Computed values

DFT-r2SCAN run on Cr8Ni [No. 12] finished: volume of the conventional unit cell = 201.7 Å³, number of formula units Z = 2
r²SCAN+rVV10 run on SrAu2GeSe4 [I222] finished: unit cell volume = 422.4 Å³, number of formula units Z = 2